According to r²SCAN, monoclinic AlKO12P4 [C2/m] (at 300 K) has an isochoric heat capacity of 1.82 MJ/(m³ K).

According to r²SCAN, thenardite (Na2O4S) (at 300 K) has an isochoric heat capacity of 2.34 MJ/(m³ K) and a cubic forces at classical thermal displacements percent of harmonic of 14.

At the r2SCAN+U level, cobaltkieserite (CoSO4·H2O) (at 300 K) shows an isochoric heat capacity of 2.40 MJ/(m³ K).

According to r²SCAN, tetragonal CMgN2 [I-42d] (at 300 K) has an isochoric heat capacity of 1.91 MJ/(m³ K).